{"formula": "melt-quenched amorphous Nb0.43Ta0.3Ti0.27O2.365", "xc": "r2SCAN+rVV10", "remark": "a learned potential made the glass", "Cahill-Pohl minimum thermal conductivity at 300 K [W/(m K)]": 0.83, "Cahill-Pohl minimum thermal conductivity at high temperature [W/(m K)]": 0.91, "longitudinal speed of sound [km/s]": 4.49, "transverse speed of sound [km/s]": 2.46}
{"formula": "VSbO2F6", "sg": "P-1, #2", "xc": "r2SCAN+rVV10", "bulk over shear modulus": 1.15, "longitudinal sound speed [km/s]": 2.97, "transverse sound speed [km/s]": 1.89, "mean sound speed [km/s]": 2.07, "Debye temperature [K]": 264, "minimum lattice thermal conductivity [W/(m K)]": 0.68}
{"formula": "SrLaRh5As2", "sg": "P4/mmm", "xc": "DFT (r2SCAN)", "quadrupole coupling size (La) [MHz]": 26.9, "highest NQR line (La) [MHz]": 5.77, "field gradient Vzz (As) [×10²¹ V/m²]": 13.8, "field gradient's asymmetry (As)": 0.00, "quadrupole coupling size (As) [MHz]": 104, "highest NQR line (As) [MHz]": 51.8}
{"formula": "Hg5TlBr11", "sg": "C2/m, #12", "xc": "r2SCAN+rVV10", "energy above hull [meV/atom]": 7, "cohesive energy [eV/atom]": 1.90, "density [g/cm³]": 6.56, "formation energy with spin-orbit coupling [eV/atom]": -0.573}
{"formula": "Pt2SnS2Se4", "sg": "C2/m, #12", "xc": "SCAN+rVV10", "volume [Å³/atom]": 22.1}
{"formula": "Cd2Ge2As3P", "sg": "C2, #5", "xc": "r2SCAN+rVV10", "energy above hull [meV/atom]": 2, "cohesive energy [eV/atom]": 3.08, "density [g/cm³]": 5.37}
{"formula": "ZrIr2Ga", "sg": "I4/mmm", "case": "on the lattice of TiIr2Ga", "xc": "hybrid DFT (HSE06)", "remark": "without LO-TO splitting", "highest zone-center phonon [cm-1]": 282}
{"formula": "NbSr2O3N", "sg": "Cmcm, #63", "case": "hole carriers", "xc": "r2SCAN + SOC", "remark": "The undoped crystal's own electrons and holes change the coefficient by 10 μV/K or more up to 10¹⁸ per cm³ at 900 K, and the second set's often at heavier doping and lower temperature too. Those values hang on the gap, and on giving electrons and holes the same relaxation time. r2SCAN usually makes a gap too narrow. HSE06 gives these bands a gap of 1.52 eV", "highest power factor over relaxation time (300 K) [×10¹⁰ W/(m K² s)]": 10, "highest power factor over relaxation time (600 K) [×10¹⁰ W/(m K² s)]": 18, "highest power factor over relaxation time (900 K) [×10¹⁰ W/(m K² s)]": 26}